DFT results

NaCrF4 in P21/c, No. 14 / r²SCAN+U / unit cell volume (Z = 4) 297.8 Å³
TiTaCu2 in Fm-3m, No. 225 / r2SCAN meta-GGA / unit cell volume 232.3 Å³ / number of formula units Z 4 / volume per atom 14.52 Å³
C26H30N4S4 in P-1, No. 2 / r²SCAN+rVV10 / conventional cell volume 603.5 Å³ / number of formula units Z 1
cubic RbCdF3 in Pm-3m, No. 221 / vdW-DF / unit-cell volume (Z = 1) 94.18 Å³
BiSbSe2Te in C2/m / PBE+D3(BJ) / cell volume 579.2 Å³ / number of atoms in the cell 20
RuCuZn4 in C2/m, No. 12 / r2SCAN meta-GGA / volume of the conventional unit cell 158.5 Å³ / number of atoms in the cell 12 / volume per atom 13.21 Å³
LaNi3O6 in C2/m, No. 12 / r²SCAN+U / unit cell volume (20 atoms) 244.0 Å³
NbSe2Br2 in C2/m, No. 12 / rVV10 / unit cell volume 525.7 Å³ / number of formula units Z 4
C9H10BF3N3P in P21 / r²SCAN+rVV10 / cell volume (Z = 2) 544.3 Å³ / volume per atom 10.08 Å³
Ta3Ti2WRu6 in Imm2, No. 44 / PET-OMat-S (machine-learned potential) / unit cell volume (Z = 2) 370.1 Å³
Na2SrGeS4 in R3c, No. 161 / GGA-PBE / cell volume V (hexagonal axes) 3469 Å³ / number of formula units Z 18 / volume per atom 24.09 Å³
Fe2PtPdNi4 in Pmmm, No. 47 / MACE-MPA-0 (machine-learned potential) / cell volume V 99.93 Å³ / number of atoms in the cell 8 / volume per atom 12.49 Å³
AlPO4 in I-4, No. 82 / SCAN / cell volume (Z = 2) 183.4 Å³
BV2 in P-3m1 / r²SCAN-L / volume of the unit cell 34.18 Å³ / number of atoms in the cell 3
MgNi2O4 in Cmcm, No. 63 / PET-OMat-S (machine-learned potential) / cell volume 259.8 Å³ / number of formula units Z 4
BeMnAl2O6 in P-1, No. 2 / r2SCAN meta-GGA / cell volume V (Z = 2) 169.4 Å³